Computed values

Formula & Symmetry & Case & Functional & Remark & Result \\
\hline
orthorhombic tetrachloromethane (CCl4) & Cmc2_1, orthorhombic & - & SevenNet-0+D3(BJ) (machine-learned potential) & doubtful: it relaxed to a cell whose proportions differ from the given one's by over 8% & volume 26.3 Å3/atom \\
ErCo2B2 & I4/mmm & - & r2SCAN & - & mean Bader charge on erbium atoms 1.70 e; mean Bader charge on cobalt atoms -0.22 e; mean Bader charge on boron atoms -0.62 e \\
hexagonal mercuric selenide (HgSe) & P6_3/m, hexagonal & - & r2SCAN+rVV10 & - & imaginary part of the interband dielectric function at 3 eV 4.7; imaginary part of the interband dielectric function at 5 eV 4.5 \\
rutile stannic oxide & - & migration of the vanadium interstitial, net charge +4, unpaired electrons: 1 & RPA+ on HSE06's orbitals & this method missed its lab check & migration barrier along [0 0 1] 0.70 eV \\
monoclinic Na12Co4C4O28P3S & Cm, monoclinic & - & r2SCAN+U & - & ρ 3.10 g cm⁻³; formation energy with respect to competing phases 38 meV per atom \\
monoclinic BiBaAs & P2_1/m, monoclinic & - & r2SCAN+rVV10 & - & distance between nearest arsenic atoms 2.55 Å; distance between nearest bismuth atoms 3.04 Å; closest Ba–As contact distance 3.44 Å \\
orthorhombic Al3NiCo4 & Cmmm, orthorhombic & - & EAM (force field) & doubtful: the cell and its end members may not have kept one structure & excess enthalpy over a mechanical mixture of Cmmm Co5Al3 and Cmmm Ni5Al3 -14.19 meV per atom \\
monoclinic HoPmNa2S4 & P2/m, monoclinic & - & r2SCAN & - & effective electron mass in the b direction 0.51 m₀; electron effective mass along a 0.53 m₀; conduction-band effective mass normal to the (001) plane 0.78 m₀ \\
Os(0001)/CaSnO3(001) & - & - & r2SCAN+rVV10 & this method failed a lab check: a work of adhesion's change between two substrates & ideal work of separation (W_sep) 2.10 J/m²; interfacial work of adhesion (bounded above by 2γ of the metal) 2.10 J/m²; contact angle 115 deg \\
triclinic Fe2RaF7 & P-1, triclinic & - & r2SCAN+U & - & conduction-band density-of-states effective mass 21 m₀; NC (300 K) 2.4e+21 cm^-3; energy of the next same-spin conduction band above the lowest conduction band 0.00 eV; energy separation to the opposite-spin conduction band minimum 2.97 eV; m*_DOS,h 19 m₀; VB effective density of states at room temperature 2.1e+21 cm^-3 \\
tetragonal MnCs3O4 & I-42m, tetragonal & - & mTASK & - & magnetization M 0.25 μB per atom \\
orthorhombic Al4Pd2ScCa & Amm2, orthorhombic & - & r2SCAN & - & color coordinate L* 79; a* (CIELAB colour) -1; b* value 1; C* (CIELAB color) 1 \\